DFT results

Compound  Symmetry  Method  Remark  Result
AuBr4K  C2/c  r²SCAN+rVV10  -  total magnetic moment 0.00 μB/formula unit
AsAuCuP3  P-1  r²SCAN+rVV10  -  magnetic moment 0.00 μB per formula unit
K3Cu3Nb2Se8  C2/c  r²SCAN+rVV10  -  net magnetic moment 0.00 μB per formula unit
LaLuTeO6  P212121  r2SCAN  -  total spin moment 0.00 μB per formula unit
NiPd  Fd-3m  LDA  -  net magnetic moment 1.04 μB per formula unit
HoLi2Mg2N8W2Y  P1  r2SCAN  4f moments left out  total magnetic moment per formula unit 0.00 μB
PbV3O4F6  Fm-3m  PBE+U  another spin order may be lower  total magnetic moment per formula unit 3.00 μB
BaBrO2Sb  Cmcm  r2SCAN  -  total spin moment per formula unit 0.00 μB